DFT results

Formula, Symmetry, Functional, Result
Mg3Ga2Br8, No. 12, r²SCAN+rVV10, volume of the conventional unit cell 762.6 Å³; number of formula units Z 2
MgGeO2, No. 129, DFT (LDA), volume of the conventional unit cell (8 atoms) 101.4 Å³
Na6CS, P-6m2, DFT-PBE, volume of the conventional unit cell 174.9 Å³; number of formula units Z 1
Sr2Ge2SeS3, No. 9, DFT-r2SCAN, volume of the conventional unit cell 789.8 Å³; number of formula units Z 4